compound	symmetry	system	method	result
trigonal SrNb2O6	P-31m	1s core orbital of oxygen	HSE06 hybrid DFT	binding energy relative to the valence band maximum 526.17 eV
Sn7GeO16	Immm	O 1s core level, reference: IrO2, in space group 136	r2SCAN meta-GGA	binding energy relative to the valence band maximum 528.64 eV; core-level binding energy shift -1.36 eV; initial-state contribution to the core-level shift -3.04 eV; screening contribution to the core-level shift 1.67 eV